Crystal, Space group, Functional, Result
ZrPtPd2, P4/mmm, r²SCAN, unit cell volume 64.43 Å³; number of formula units Z 1
AlNbO4 (aluminum niobate), Cmmm, LDA, volume of the conventional unit cell (Z = 2) 120.1 Å³
Cs2TiBr5I, I4mm, LDA, volume of the conventional unit cell 579.6 Å³; number of formula units Z 2; volume per atom 32.20 Å³
NaLaTi2O6 (sodium lanthanum titanate), P4/mmm, GGA-PBEsol, unit cell volume 115.6 Å³; number of atoms in the cell 10
Ni1 Ta2 Te5, Cmcm, r²SCAN+rVV10, volume of the unit cell 860.2 Å³; number of formula units Z 4
Kr, Fm-3m, rVV10, unit cell volume 167.5 Å³; number of atoms in the cell 4
Hf1 O8 Zr3, P-4m2, MACE-MPA-0 (machine-learned potential), unit cell volume 139.8 Å³; number of formula units Z 1
KLi4Br5, P21, r²SCAN+rVV10, unit cell volume 551.6 Å³; number of formula units Z 2
Pt3 Ru3 U2, Pmmm, r²SCAN, unit-cell volume 132.0 Å³; number of formula units Z 1
Pd4In3GaSb4, P-43m, r²SCAN, cell volume V (12 atoms) 265.0 Å³; volume per atom 22.08 Å³
Au5 W1 Zn2, Fmmm, GGA-PBEsol, unit-cell volume (32 atoms) 514.3 Å³
Cd5 Mg1 O6, Cm, GGA-PBE, cell volume V (24 atoms) 383.8 Å³; volume per atom 15.99 Å³
YPtAs, P-6m2, rSCAN, conventional cell volume 60.83 Å³; number of atoms in the cell 3
Ba3 O7 Si2, P63/mmc, r²SCAN, unit cell volume (Z = 2) 398.2 Å³
N5 Ti4 Zr1, C2/m, PET-OMat-S (machine-learned potential), unit cell volume 203.5 Å³; number of formula units Z 2
Ni3 Rh1 Zn4, P4/mmm, GGA-PBEsol, volume of the conventional unit cell 95.38 Å³; number of formula units Z 1; volume per atom 11.92 Å³
C1 Ga1 Mo1 V1, P-3m1, GGA-PBEsol, unit-cell volume (Z = 2) 98.06 Å³
C4H12Si, Pnma, r²SCAN+rVV10, cell volume V 622.2 Å³; number of atoms in the cell 68; volume per atom 9.150 Å³
NaMgBi, P4/nmm, AM05, unit cell volume 173.9 Å³; number of atoms in the cell 6; volume per atom 28.98 Å³
ordered Cs0.75Rb0.25F, Pm-3m, GGA-PBEsol, conventional cell volume 203.7 Å³; number of atoms in the cell 8
Bi1 Dy3 O3, P-1, r²SCAN, unit cell volume 874.9 Å³; number of atoms in the cell 42
NiAg3Au12, P4/mmm, r²SCAN, unit-cell volume (Z = 1) 272.6 Å³
F1 Sc1 Se1, Pmmn, SevenNet-l3i5+D3(BJ) (machine-learned potential), unit cell volume (Z = 2) 117.3 Å³; volume per atom 19.54 Å³
B3 Cr1 Ni2, Amm2, MACE-MPA-0 (machine-learned potential), volume of the conventional unit cell (24 atoms) 194.1 Å³